formula	symmetry	theory	unit-cell volume [Å³]	number of atoms in the cell
PbZnAg2S4	I-4	HISS	377.6	16